DFT results

Formula & Space group & Method & Calculated band gap [eV] \\
\hline
cubic NaClO3 & P2_13 & HSE06+D3 & 7.67 \\
In5AlN6 & Cmmm & HSE & 1.39 \\